First-principles data

Crystal	Symmetry	System	Theory	Result
LaAgTeSe	P21/c	-	r2SCAN+rVV10	ΔE(VB1–VB2) 0.03 eV
Th3P4	I-43d, No. 220	temperature: 300	DFT (r2SCAN)	κL,c(300 K) from DFT (r2SCAN) + phonon BTE 4.41 W/(m·K)